DFT results

With DFT (r2SCAN), we obtain for orthorhombic NbO5As (space group Pnma) a formation energy relative to the convex hull of 10 meV atom⁻¹, a cohesive energy of the solid of 5.46 eV atom⁻¹ and a volumetric mass density of 3.72 g cm⁻³.
Calculations on CoPO4 (space group Pna21) with r²SCAN+U yield a formation energy relative to the convex hull of 69 meV atom⁻¹ and a volumetric mass density of 2.62 g cm⁻³.
Calculations on orthorhombic Rb4AtBr3 (space group Cmmm) with r²SCAN+rVV10 yield a formation energy relative to the convex hull of 17 meV atom⁻¹, a volumetric mass density of 3.81 g cm⁻³ and a formation enthalpy with spin-orbit coupling of -1.820 eV atom⁻¹.
With DFT (r2SCAN), we obtain for KBa3NbO6 (space group R-3c) a formation energy relative to the convex hull of 0.0 meV atom⁻¹, a cohesive energy of the solid of 5.64 eV atom⁻¹ and a volumetric mass density of 5.56 g cm⁻³.
With r²SCAN+rVV10, we obtain for monoclinic ZrSe3 (space group P21/m) a formation energy relative to the convex hull of 0.0 meV atom⁻¹, a cohesive energy of the solid of 4.76 eV atom⁻¹ and a volumetric mass density of 5.66 g cm⁻³.
Calculations on MnSc2S4 (space group C2/m) with DFT (r2SCAN) yield a formation energy relative to the convex hull of 35 meV atom⁻¹, a cohesive energy of the solid of 5.17 eV atom⁻¹ and a volumetric mass density of 3.20 g cm⁻³. In experiments on MnSc2S4 (spinel, Fd-3m), the density is 3.03 g/cm³ (X-ray density, X-ray diffraction).
Calculations on BaB2S4 (space group R-3c) with r²SCAN+rVV10 yield a formation energy relative to the convex hull of 32 meV atom⁻¹, a cohesive energy of the solid of 5.01 eV atom⁻¹ and a volumetric mass density of 2.84 g cm⁻³.
With r²SCAN+rVV10, we obtain for monoclinic NpCaCl6 (space group C2/m) a formation energy relative to the convex hull of 15 meV atom⁻¹, a cohesive energy of the solid of 4.28 eV atom⁻¹, a volumetric mass density of 3.50 g cm⁻³ and a formation enthalpy with spin-orbit coupling of -2.401 eV atom⁻¹.
Calculations on monoclinic WPtCuO6 (space group Pc) with r²SCAN+U yield a formation energy relative to the convex hull of 70 meV atom⁻¹ and a volumetric mass density of 9.09 g cm⁻³.
With r²SCAN+rVV10, we obtain for spinel Sc2MgTe4 a formation energy relative to the convex hull of 8 meV atom⁻¹, a cohesive energy of the solid of 4.21 eV atom⁻¹, a volumetric mass density of 4.74 g cm⁻³ and a formation enthalpy with spin-orbit coupling of -1.306 eV atom⁻¹.
Calculations on trigonal WSnMnO6 (space group P-31c) with r²SCAN+U yield a formation energy relative to the convex hull of 155 meV atom⁻¹ and a volumetric mass density of 6.91 g cm⁻³.
Calculations on MgCd2I6 (space group C2/m) with r²SCAN+rVV10 yield a formation energy relative to the convex hull of 3 meV atom⁻¹, a cohesive energy of the solid of 2.34 eV atom⁻¹, a volumetric mass density of 5.25 g cm⁻³ and a formation enthalpy with spin-orbit coupling of -0.862 eV atom⁻¹.